Simulation summary

$\mathrm{Cl_{i}}$ migration in MgO (rock-salt, singly positive) was studied in RPA+ on r2SCAN's orbitals (remark: this method missed its lab check), where its migration barrier in all three dimensions equals 2.37 eV. Within r²SCAN, Ba3Pt4In2Ga2 (P-3m1) is found to have an electron occupation of the 5p subshell per indium atom of 1.9, a band center ε_5p − E$_F$ of occupied In states of -3.39 eV, an electron occupation of the 4s subshell per gallium atom of 1.6, a band center ε_4s − E$_F$ of occupied Ga states of -6.26 eV, an electron occupation of the 4p subshell per gallium atom of 2.3 and a band center ε_4p − E$_F$ of occupied Ga states of -2.52 eV. Ni8RhS8 (Fm-3m) was studied in r²SCAN, where its unscreened free-carrier plasma energy ħω_p equals 2.68 eV, its energy of the lowest plasmon mode equals 4.20 eV, its width of the transparency window above the plasmon equals 0.27 eV, its −ε$_1$/ε$_2$ at 633 nm equals 0.04, its total solar absorptance of an opaque surface equals 44 % and its T$_{vis}$ of a 10 nm film equals 26 %. Within HSE06+SOC, electrons in Ag2Al2Se3S (C2) is found to have a Seebeck coefficient at 600 K and a carrier concentration of 1e+18 cm⁻³ of -370 uV/K, a Seebeck coefficient at 600 K and a carrier concentration of 1e+19 cm⁻³ of -184 uV/K and a Seebeck coefficient at 600 K and a carrier concentration of 1e+20 cm⁻³ of -57 uV/K. Within r2SCAN+rVV10, Sn$_{0.65}$In$_{0.28}$Ga$_{0.07}$O$_{1.82}$ glass (remark: a learned potential made the glass; this method failed its lab check; its conductivities tend to be low) is found to have an AF thermal conductivity at 100 K of 0.445 W m-1 K-1, an AF thermal conductivity at 150 K of 0.590 W m-1 K-1, an AF thermal conductivity at 200 K of 0.693 W m-1 K-1, an AF thermal conductivity at 250 K of 0.765 W m-1 K-1, an AF thermal conductivity at 400 K of 0.877 W m-1 K-1 and an AF thermal conductivity at 500 K of 0.911 W m-1 K-1. Within rSCAN, KMg$_4$Sb$_3$ (P4/mmm, #123) (at 2 GPa) is found to have a theoretical VBM–CBM gap of 0.8 eV. ZnSiAs$_2$ (R3m, #160) (+2% (11$\bar{2}$0) biaxial strain, out-of-plane dimension fixed) was studied in r²SCAN (remark: without LO-TO splitting), where its top zone-centre optical mode equals 423 cm-1. Within r²SCAN, LaMnOTe$_2$ (C2/m, #12) is found to have a D$_{calc}$ of 6.60 g/cm³.